First-principles data

Formula	Symmetry	Functional	Remark	Result
Zr2ZnAl	Pmmm	SCAN	-	volume of the unit cell (4 atoms) 74.50 Å³; volume per atom 18.62 Å³
rhombohedral Mg<sub>2</sub>In<sub>3</sub>MnS<sub>8</sub>	R-3m	LDA	doubtful	unit cell volume (hexagonal axes, 42 atoms) 859.2 Å³
Ga2GeS2	P-3m1	r2SCAN+D4	-	cell volume V 219.5 Å³; number of atoms in the cell 10
NiAs-type titanium monoantimonide	-	PBEsol	-	volume of the unit cell 85.22 Å³; number of formula units Z 2
tetragonal Zr<sub>2</sub>TiN<sub>2</sub>O	I4/mmm	SevenNet-l3i5 (machine-learned potential)	-	unit cell volume 137.8 Å³; number of formula units Z 2
rhombohedral Li<sub>7</sub>NbO<sub>6</sub>	R3	PBEsol	-	unit cell volume (hexagonal axes) 382.5 Å³; number of atoms in the cell 42
gamma2-AuZn<sub>3</sub>	-	r²SCAN	-	unit-cell volume 483.8 Å³; number of atoms in the cell 32
beta-gallium sesquioxide	-	r²SCAN	-	cell volume V 210.0 Å³; number of formula units Z 4
orthorhombic Ce<sub>2</sub>O(PO<sub>4</sub>)<sub>2</sub>	Cmce	r²SCAN	-	unit cell volume (Z = 4) 811.2 Å³
cubic C (carbon)	Fd-3m	SCAN	-	cell volume (8 atoms) 44.94 Å³; volume per atom 5.617 Å³
A15 V3Pt	Pm-3n	r²SCAN	-	volume of the conventional unit cell 110.2 Å³; number of formula units Z 2
monoclinic In<sub>2</sub>O<sub>3</sub> (diindium trioxide)	C2/c	PET-OMAD-S (machine-learned potential)	-	cell volume 347.0 Å³; number of formula units Z 4